Calculated properties

double perovskite La2LiMoO6; HSE06 hybrid DFT; largest atom-resolved magnetic moment: 0.48 μ_B; magnetisation μ0M: 0.09 T; energy advantage of parallel spin alignment over the best alternative arrangement: 2 meV per magnetic atom
As2Nb3P2Ta (No. 8); PET-OMat-S (machine-learned potential); bulk elastic modulus: 176 GPa